amorphous Si–N (58 at.% Si and 42 at.% N, mass density 2.467 g cm⁻³); r²SCAN+rVV10 (remark: a learned potential made the glass); k_min(300 K) in the Cahill-Pohl model: 1.3 W/m-K; high-T Cahill-Watson-Pohl minimum thermal conductivity: 1.8 W/m-K; speed of sound (longitudinal): 8.72 km s⁻¹; transverse sound velocity vt: 5.29 km s⁻¹
amorphous hafnium yttrium lanthanum oxynitride (Y/(Hf+Y+La) = 0.18, La/(Hf+Y+La) = 0.06, N/(N+O) = 0.24); r²SCAN+rVV10 (remark: a learned potential made the glass); k_min(300 K) in the Cahill-Pohl model: 0.86 W/m-K; high-T Cahill-Watson-Pohl minimum thermal conductivity: 0.94 W/m-K; speed of sound (longitudinal): 4.67 km s⁻¹; transverse sound velocity vt: 2.45 km s⁻¹
amorphous Si82H18 at 2.341 g/cm³; r²SCAN+rVV10 (remark: a learned potential made the glass); k_min(300 K) in the Cahill-Pohl model: 1.1 W/m-K; high-T Cahill-Watson-Pohl minimum thermal conductivity: 1.3 W/m-K; speed of sound (longitudinal): 7.40 km s⁻¹; transverse sound velocity vt: 4.12 km s⁻¹
amorphous Ta39La33Hf28 oxide; r²SCAN+rVV10 (remark: a learned potential made the glass); k_min(300 K) in the Cahill-Pohl model: 0.75 W/m-K; high-T Cahill-Watson-Pohl minimum thermal conductivity: 0.80 W/m-K; speed of sound (longitudinal): 4.22 km s⁻¹; transverse sound velocity vt: 2.14 km s⁻¹
amorphous N55Si45 at 3.016 g/cm³; r²SCAN+rVV10 (remark: a learned potential made the glass); k_min(300 K) in the Cahill-Pohl model: 1.6 W/m-K; high-T Cahill-Watson-Pohl minimum thermal conductivity: 2.4 W/m-K; speed of sound (longitudinal): 10.1 km s⁻¹; transverse sound velocity vt: 5.90 km s⁻¹
amorphous SiNH (atomic ratio Si:N:H = 40:50:10, mass density 2.869 g cm⁻³); r²SCAN+rVV10 (remark: a learned potential made the glass); k_min(300 K) in the Cahill-Pohl model: 1.6 W/m-K; high-T Cahill-Watson-Pohl minimum thermal conductivity: 2.5 W/m-K; speed of sound (longitudinal): 9.95 km s⁻¹; transverse sound velocity vt: 5.82 km s⁻¹
amorphous Hf0.78Ba0.22O1.78; r²SCAN+rVV10 (remark: a learned potential made the glass); k_min(300 K) in the Cahill-Pohl model: 0.73 W/m-K; high-T Cahill-Watson-Pohl minimum thermal conductivity: 0.79 W/m-K; speed of sound (longitudinal): 4.10 km s⁻¹; transverse sound velocity vt: 2.14 km s⁻¹
amorphous Hf0.67Zr0.2Si0.13O2; r²SCAN+rVV10 (remark: a learned potential made the glass); k_min(300 K) in the Cahill-Pohl model: 0.96 W/m-K; high-T Cahill-Watson-Pohl minimum thermal conductivity: 1.1 W/m-K; speed of sound (longitudinal): 5.00 km s⁻¹; transverse sound velocity vt: 2.65 km s⁻¹
amorphous silicon magnesium oxynitride (Mg/(Si+Mg) = 0.1, N/(N+O) = 0.16); r²SCAN+rVV10 (remark: a learned potential made the glass); k_min(300 K) in the Cahill-Pohl model: 1.2 W/m-K; high-T Cahill-Watson-Pohl minimum thermal conductivity: 1.5 W/m-K; speed of sound (longitudinal): 6.91 km s⁻¹; transverse sound velocity vt: 4.07 km s⁻¹
amorphous Ge0.12As0.07S0.81; r²SCAN+rVV10 (remark: a learned potential made the glass; its conductivities tend to be high); k_min(300 K) in the Cahill-Pohl model: 0.30 W/m-K; high-T Cahill-Watson-Pohl minimum thermal conductivity: 0.31 W/m-K; speed of sound (longitudinal): 2.45 km s⁻¹; transverse sound velocity vt: 1.27 km s⁻¹
amorphous Al0.7Ta0.24Ti0.06O1.77; r²SCAN+rVV10 (remark: a learned potential made the glass); k_min(300 K) in the Cahill-Pohl model: 1.2 W/m-K; high-T Cahill-Watson-Pohl minimum thermal conductivity: 1.4 W/m-K; speed of sound (longitudinal): 6.00 km s⁻¹; transverse sound velocity vt: 3.28 km s⁻¹
amorphous Si0.84Na0.16O1.76; r²SCAN+rVV10 (remark: a learned potential made the glass); k_min(300 K) in the Cahill-Pohl model: 1.0 W/m-K; high-T Cahill-Watson-Pohl minimum thermal conductivity: 1.2 W/m-K; speed of sound (longitudinal): 5.68 km s⁻¹; transverse sound velocity vt: 3.41 km s⁻¹
amorphous Si0.69P0.21Sr0.1O2.005; r²SCAN+rVV10 (remark: a learned potential made the glass; the cells have voids); k_min(300 K) in the Cahill-Pohl model: 0.93 W/m-K; high-T Cahill-Watson-Pohl minimum thermal conductivity: 1.0 W/m-K; speed of sound (longitudinal): 5.01 km s⁻¹; transverse sound velocity vt: 3.01 km s⁻¹
amorphous As0.37Se0.63; r²SCAN+rVV10 (remark: a learned potential made the glass; its conductivities tend to be high); k_min(300 K) in the Cahill-Pohl model: 0.25 W/m-K; high-T Cahill-Watson-Pohl minimum thermal conductivity: 0.25 W/m-K; speed of sound (longitudinal): 2.13 km s⁻¹; transverse sound velocity vt: 1.11 km s⁻¹
amorphous As7Se93; r²SCAN+rVV10 (remark: a learned potential made the glass; its conductivities tend to be high); k_min(300 K) in the Cahill-Pohl model: 0.22 W/m-K; high-T Cahill-Watson-Pohl minimum thermal conductivity: 0.23 W/m-K; speed of sound (longitudinal): 1.95 km s⁻¹; transverse sound velocity vt: 1.03 km s⁻¹
amorphous Ge23As18Se41Te18; r²SCAN+rVV10 (remark: a learned potential made the glass; its conductivities tend to be high); k_min(300 K) in the Cahill-Pohl model: 0.27 W/m-K; high-T Cahill-Watson-Pohl minimum thermal conductivity: 0.27 W/m-K; speed of sound (longitudinal): 2.29 km s⁻¹; transverse sound velocity vt: 1.25 km s⁻¹